{"compound": "rhombohedral magnesium zirconium nitride (MgZrN2)", "space_group": "R-3m", "system": "-1% isotropic strain within the (0001) plane", "method": "r²SCAN", "E(ε) − E(0) [meV atom⁻¹]": 4.027, "mean in-plane stress σ∥ (positive = tensile) [GPa]": -5.460}